First-principles data

crystal & space group & system & functional & Seebeck coefficient calculated with AMSET at 900 K and an electron concentration of 10¹⁹ cm⁻³ [uV/K] & peak n-type thermoelectric power factor S²σ at 900 K from AMSET [μW/(cm K²)] & maximum n-type power factor along the best axis at 900 K (AMSET) [μW/(cm K²)] & best-to-worst-axis S²σ ratio at 900 K from AMSET, at the electron concentration that maximizes the best-axis S²σ & peak dimensionless figure of merit for electron carriers at 900 K with an assumed phonon thermal conductivity κ_ph \\
\hline
KBaYMoO6 & F-43m, no. 216 & temperature: 900, bands: hse06, carriers: electrons, doping: 19 & AMSET without the carriers' screening of phonons (r2SCAN's bands fitted to HSE06's, with spin-orbit coupling) & -523 & 9.0 & 9.0 & 1.0 & 0.58 \\